Calculated properties

DFT (r2SCAN) run on CeTh4O10 [R-3m] finished: energy above hull = 5 meV/atom, cohesive energy = 7.84 eV/atom, density = 9.44 g/cm³, formation energy with spin-orbit coupling = -4.094 eV/atom
PET-OMat-S (machine-learned potential) run on Nb2Os3Sn2 [R3m] finished: volume = 18.2 Å³/atom
TASK run on galena (lead monosulfide) [Fm-3m] finished: calculated smallest direct gap = 1.440 eV; vs observed: smallest direct gap 0.41 eV (rocksalt, 300 K, direct)
r²SCAN+rVV10 with HSE06 band edges run on P63/mmc WSe2(0001) on P4/nmm SrHBr(001) finished: valence offset (film less substrate) = 1.72 eV, conduction offset (film less substrate) = -1.64 eV
SCAN+rVV10 run on ScS [P63/mmc], (10-10) surface, 9.2 Å film (remark: doubtful: it includes the strain energy of another functional's geometry) finished: surface energy = 1.12 J/m2
an optimally tuned hybrid (PBE-based) run on TlBaMg3V3O12 [C2/c] finished: tuned share of exact exchange at short range = 50.0 %, spread of the Wannier function that it's tuned on = 2.51 Å²
DFT (PBEsol) run on LaMn2GeSi [I4mm], +1.5% biaxial strain in the (001) plane finished: energy relative to the unstrained cell = 4.204 meV/atom, mean in-plane stress, positive in tension = 2.766 GPa
DFT (r2SCAN) run on IrO2 [P42/mnm], dilute Cu solute (remark: it replaces Ir; with a chemical potential of -0.65 eV for the replaced atom) finished: heat of solution from its element = 0.36 eV
DFT (r2SCAN) run on HgZn4SSe4 [I-4m2] finished: mean electron mass = 0.11 m_e
DFT (r2SCAN) run on LaZn2Al2 [P4/nmm] finished: plasma frequency = 4.65 eV, rms Fermi velocity = 7.46 ×10⁵ m/s, resistivity times mean free path = 17.6 ×10⁻¹⁶ Ω m², lowest plasma frequency = 3.99 eV, highest plasma frequency = 4.95 eV, resistivity times mean free path along best axis = 16.2 ×10⁻¹⁶ Ω m²
r²SCAN+U run on KLiMn(CO3)(PO4) [P21] finished: energy of formation = -2.21 eV/atom
r²SCAN+U run on CsMnZrF7 [Cmcm] finished: calculated band gap = 4.84 eV